Computed values

| Compound | Space group | Method | Result |
|---|---|---|---|
| tetragonal ScYN2 | P4mm | DFT (PBEsol) | bulk modulus K 183 GPa |
| NiO | R-3m | DFT (PBEsol) | magnetic moment per atom 0.00 μB/atom |
| Sc4P3S | I4/mmm | r2SCAN meta-GGA | enthalpy of formation -1.86 eV per atom |
| orthorhombic Ba2ZnAs2(110)/rhombohedral Ge4As2Te7(0001) | - | r2SCAN+rVV10 with HSE06 band edges | VBO (film − the substrate) 0.00834 eV; CBO (film − the substrate) 0.960 eV |
| tetragonal MgCo2B2 | I4/mmm | TM | mean density of states in a window of roughly ±0.2 eV centred on EF 0.288 states/eV per atom |
| YbMn(PO4)2 | P-1 | r2SCAN+U | P–O nearest-neighbor distance 1.52 Å; Mn–O nearest-neighbor distance 1.87 Å; Yb–O nearest-neighbor distance 2.19 Å |
| monoclinic Ba3Al2Bi4 | C2/c | r2SCAN+rVV10 | E above hull 30 meV atom⁻¹; E_coh 3.47 eV per atom; theoretical density 6.36 g/cm^3; formation energy with SOC -0.741 eV per atom |
| triclinic ordered K2Ge0.5Si0.5Se3 | P1 | r2SCAN+rVV10 | E above hull 1 meV atom⁻¹; E_coh 3.47 eV per atom; theoretical density 3.33 g/cm^3 |